Computed values

crystal; symmetry; functional; remark; result
WC-type MoP; -; MS2; -; volume of the conventional unit cell (2 atoms) 28.74 Å³
Sr2Pd12Ge7; P-6; DFT (r2SCAN); -; unit cell volume (21 atoms) 356.8 Å³
Ba2Pt2SiI2; I4/mmm; r²SCAN+rVV10; -; "conventional cell volume (Z = 2) 432.0 Å³; volume per atom 30.86 Å³"
Cs3FCl2; P-3m1; hybrid DFT (HSE06); -; "unit-cell volume 225.7 Å³; number of atoms in the cell 6"
rutile-type SiO2; -; DFT (r2SCAN); -; unit cell volume (6 atoms) 46.38 Å³
NaCu4Sb2; R-3m; DFT (r2SCAN); -; "volume of the unit cell (hexagonal axes) 395.0 Å³; number of atoms in the cell 21; volume per atom 18.81 Å³"
MgHfCo4; F-43m; DFT (r2SCAN); -; "unit cell volume 318.5 Å³; number of formula units Z 4; volume per atom 13.27 Å³"
Cr2Co; Fd-3m; DFT (PBEsol); -; cell volume (Z = 8) 266.3 Å³
Ti3Te4Se2; P3m1; r²SCAN+rVV10; -; "cell volume V 231.5 Å³; number of atoms in the cell 9; volume per atom 25.72 Å³"
Sr2Pd2Mg; C2/c; DFT (r2SCAN); -; "volume of the conventional unit cell (20 atoms) 515.6 Å³; volume per atom 25.78 Å³"
HgPtCl6; C2/m; PET-OMat-S+D3(BJ) (machine-learned potential); -; unit-cell volume (Z = 2) 398.9 Å³
Ti6CrSb2; Amm2; MACE-MPA-0 (machine-learned potential); doubtful: it relaxed to a cell whose proportions differ from the given one's by over 8%; unit-cell volume (Z = 2) 316.6 Å³
Tl8B2Se6BrCl; Cm; DFT (r2SCAN); -; "cell volume 1090 Å³; number of formula units Z 2"
MnCdCl2; C2/m; DFT (PBEsol); -; "unit-cell volume (8 atoms) 195.9 Å³; volume per atom 24.48 Å³"
Cu8Mg4Ge4NTe15; Cm; HSEsol; -; "cell volume V 1676 Å³; number of formula units Z 2"
BaCd2P2; P-3m1; PET-OMAD-S+D3(BJ) (machine-learned potential); -; "unit cell volume 118.5 Å³; number of formula units Z 1"